First-principles data

At the DFT (PBEsol) level, CuGa2In2O8Zn [Pm, No. 6] shows a net magnetic moment of 0.07 μB/atom.
At the DFT (r2SCAN) level, niobium nitride (NbN) [I41md, No. 109] shows a mean Bader charge (Nb) of 1.59 e and a mean Bader charge (N) of -1.59 e.